First-principles data

Within r2SCAN+U, NiZnGeO$_4$ (space group P4$_1$22, tetragonal) is found to have an average net Bader charge per Zn atom of 1.35 e, an average net Bader charge per Ni atom of 1.31 e, an average net Bader charge per Ge atom of 2.51 e and an average net Bader charge per O atom of -1.29 e. Within PBEsol, MgAg2SiTeSe3 (space group Cm) (Cm order with 67% unlike pairs) is found to have an average volume per atom of 26 Å^3/atom. the Pb$_{0.5}$Sr$_{0.5}$HfO$_3$–KNb$_{0.25}$Ta$_{0.75}$O$_3$ heterointerface, (001) orientation, at the in-plane lattice constant of NdScO$_3$ was studied in a dielectric-dependent hybrid+SOC, where its valence band lineup (Pb0.5Sr0.5HfO3 measured from KNb0.25Ta0.75O3) equals 0.960 eV, its calculated E$_g$(Pb0.5Sr0.5HfO3) equals 4.10 eV and its calculated E$_g$(KNb0.25Ta0.75O3) equals 3.40 eV. GaAg$_4$ (space group I4/m, tetragonal) was studied in r2SCAN, where its real part ε$_1$ of the complex permittivity for 633 nm light equals -16 and its dielectric loss factor ε″ at 633 nm wavelength equals 9.1. V$_2$BaAs$_2$ (space group I4/mmm, tetragonal) was studied in r2SCAN, where its site-averaged V spin moment (incl. induced contributions) equals 1.72 Bohr magnetons. Within r2SCAN, LaScW2C3 (space group Cm) is found to have an E$_f$ of -0.3 eV atom⁻¹. Within r2SCAN, GaInSr$_2$O$_5$ (space group Cmc2$_1$, orthorhombic) is found to have an electronic contribution to the dielectric constant of 3.84, an ε$_{ion}$ of 8.93, a refractive index of 1.96, a birefringence δ of 0.077, a reflectivity below the band gap of 0.105 and an electronic contribution to the polarizability of 14.3 Å³ per formula unit. Within r2SCAN, Sc$_4$GePTe$_2$ (space group P2/m, monoclinic) is found to have a wavelength at the reflectance minimum of 480 nm and a dip reflectance of 36 %. Ga$_5$In$_3$Se$_6$S$_2$ (space group Pm, monoclinic) was studied in HSE06+D3(BJ), where its calculated largest energy gap near the Fermi level equals 1.584 eV and its calculated HOMO-LUMO energy gap ΔE$_{HL}$ equals 1.584 eV. Within r2SCAN+rVV10, PaAsS4 (space group C2) is found to have an average net Bader charge per Pa atom of 2.32 e, an average net Bader charge per As atom of 0.94 e and an average net Bader charge per S atom of -0.82 e. AlZn$_4$Mg$_2$Ba (space group R$\bar{3}$m, rhombohedral) was studied in r2SCAN, where its modulus of the magnesium nuclear quadrupole coupling e²Qq/h equals 4.74 MHz, its highest NQR transition frequency for Mg equals 1.42 MHz, its principal EFG component V$_{zz}$ at the Al site equals -1.88 ×10²¹ V/m², its EFG asymmetry parameter η at the Al site equals 0.00, its modulus of the aluminum nuclear quadrupole coupling e²Qq/h equals 6.67 MHz and its highest NQR transition frequency for Al equals 2.00 MHz. amorphous 56.2Al$_2$O$_3$·43.8SiO$_2$ was studied in r2SCAN+rVV10 (remark: a learned potential made the glass), where its average BEC of Al equals 2.75 e, its average BEC of O equals -1.76 e and its average BEC of Si equals 3.22 e.